When Ba2PtSb3 (space group Fmmm) is calculated with r²SCAN+rVV10, the Fermi-level density of states g(E_F) in the presence of SOC is 0.46 per eV per atom.
We ran r²SCAN on 121Sb Mössbauer spectroscopy of tetragonal Fe₂Sb (space group I4/mmm) and found that its isomer shift at Sb nuclei (InSb standard) is 0.73 mm/s, its Sb Mössbauer quadrupole coupling constant e²qQ is 4.28 mm/s, its EFG V_zz (Sb) is -9.75 ×10²¹ V/m² and its η of the EFG at Sb is 0.00.